First-principles data

Within DFT-r2SCAN, Ga3Co6Fe [No. 11] is found to have a magnetic moment of 11.25 μB per formula unit.
O3-lithium chromium oxide was studied in DFT-r2SCAN, where its total spin moment equals 0.00 μB/formula unit.
manganese selenate (MnSeO4) [No. 63] was studied in r2SCAN+U+rVV10, where its net magnetic moment equals 0.00 μB/formula unit.
Within r2SCAN+U, Mo9Al10FeO30 [No. 1] (remark: the magnetic order is undecided) is found to have a M_tot per f.u. of 8.0 Bohr magnetons.
Ni2Co6SiGe3 [No. 156] was studied in DFT (LDA), where its M_tot per f.u. equals 0.00 Bohr magnetons.
Within DFT-r2SCAN, BaCuSn2 [Cmcm] is found to have a magnetic moment per formula unit of 0.00 μB.
FeReMoB2 [No. 65] was studied in DFT-r2SCAN, where its magnetic moment per formula unit equals 0.00 μB.
Fe2FrF7 [No. 123] was studied in r2SCAN+U, where its magnetic moment per formula unit equals 0.00 μB.
Within r2SCAN+rVV10, Zn3MgO4 [No. 221] is found to have a total magnetic moment per formula unit of 0.00 μB.
Al2Pt3Ti3 [No. 193] was studied in DFT-r2SCAN, where its magnetic moment equals 0.00 μB per formula unit.
Al2Cr3TiC2 [No. 156] was studied in DFT-r2SCAN, where its net moment per formula unit equals 0.00 μB.
Mn6CoMg3O16 [No. 156] was studied in r2SCAN0 (remark: not the ground state), where its total magnetic moment equals 21.00 μB/formula unit.
CsGdNi4Si4 [P4/mmm] was studied in DFT-r2SCAN (remark: the magnetic order is undecided), where its total magnetic moment equals 0.00 μB per formula unit.
Within r2SCANh, MgO [Fm-3m] is found to have a total magnetic moment per formula unit of 0.00 μB.
MnLi3O2F2 [No. 65] was studied in r2SCAN+U, where its total spin moment equals 0.00 μB/formula unit.
GaMo24Si7 [No. 204] was studied in DFT-r2SCAN, where its total magnetization equals 0.00 μB per formula unit.